Task: estimate the r2SCAN result for Mg2Zn3STe4 (space group R3m) ((11-20) plane strained biaxially by +1.5%).
Answer: lowest optical-branch frequency at the BZ center (negative for an imaginary mode) 30.58 cm-1, average high-frequency dielectric constant 6.365 and long-wavelength index of refraction (isotropic average) 2.523

Q: What does rVV10 give for AuNCO (space group Cmcm)?
A: The lowest optical-branch frequency at the BZ center (negative for an imaginary mode) is 25.08 cm-1.

Task: estimate the r2SCAN result for yttrium zinc titanium oxide (Y2ZnTiO6) (space group R-3).
Answer: lowest optical-branch frequency at the BZ center (negative for an imaginary mode) -64.70 cm-1, average high-frequency dielectric constant 4.841, long-wavelength index of refraction (isotropic average) 2.200 and extraordinary minus ordinary refractive index -0.035

Q: What does PBEsol give for rubidium sodium zinc phosphide (RbNaZn2P2) (space group P-3m1)?
A: The lowest optical-branch frequency at the BZ center (negative for an imaginary mode) is 61.40 cm-1.

Q: What does PBEsol give for pyrite PdSe2 (pressurized to 8 GPa)?
A: The lowest optical-branch frequency at the BZ center (negative for an imaginary mode) is 52.13 cm-1.

Q: What does MACE-MPA-0 (machine-learned potential) give for intermetallic FeAu7 (space group Fm-3m) (remark: not the ground state)?
A: The lowest optical-branch frequency at the BZ center (negative for an imaginary mode) is 28.40 cm-1.

Q: What does MACE-MPA-0 (machine-learned potential) give for CaZrIr2 (space group P4/mmm) (-4.5% biaxial strain in the (001) plane)?
A: The lowest optical-branch frequency at the BZ center (negative for an imaginary mode) is 76.70 cm-1.

Q: What does HISS give for intermetallic BaPtAu4 (space group Cmmm) (pressurized to 1 GPa)?
A: The lowest optical-branch frequency at the BZ center (negative for an imaginary mode) is 44.26 cm-1.